Calculated properties

Crystal, Space group, Theory, Result
tetragonal TlCu₄S₃, P4/mmm, r2SCAN meta-GGA, conventional cell volume 140.0 Å³; number of atoms in the cell 8
graphite (C), P6₃/mmc, DFT-LDA, unit cell volume (4 atoms) 34.38 Å³
orthorhombic NbSi, Cmcm, DFT (PBEsol), unit cell volume 121.0 Å³; number of atoms in the cell 8
cubic Nb₆BiSb, Pm3̄, r2SCAN meta-GGA, unit cell volume (8 atoms) 150.3 Å³; volume per atom 18.79 Å³
A-type Lu2O3, P-3m1, r2SCAN meta-GGA, unit cell volume (5 atoms) 63.38 Å³
GaS, R-3m, HSE06+D3, unit cell volume (hexagonal axes) 250.8 Å³; number of atoms in the cell 12
clinoenstatite (MgSiO₃), P2₁/c, HSE06 hybrid DFT, unit cell volume (40 atoms) 418.8 Å³
Th(PO4)I, Pca21, r2SCAN+rVV10, volume of the conventional unit cell (Z = 4) 557.2 Å³
monoclinic FeBe₂B₂, C2/m, r2SCAN meta-GGA, unit cell volume (Z = 2) 75.80 Å³
Pb4S3Te, Fmmm, PET-OMat-S (machine-learned potential), cell volume V 1864 Å³; number of formula units Z 8
tetragonal Pr₂BiN, P4/nmm, r2SCAN+rVV10, unit-cell volume 212.8 Å³; number of atoms in the cell 8
cubic CuSe, F4̄3m, PBE+D4, volume of the unit cell (8 atoms) 162.4 Å³
WMnB8, P2/m, DFT (PBE), volume of the unit cell (10 atoms) 80.20 Å³
CaSb2, Cmcm, r2SCAN+rVV10, unit cell volume 337.2 Å³; number of atoms in the cell 12
SnMo3Se2Te6, Cm, rev-vdW-DF2, unit cell volume (Z = 2) 622.4 Å³
triclinic SrCa₃La₂Bi₂O₁₂, P1, r2SCANh, unit cell volume (20 atoms) 290.8 Å³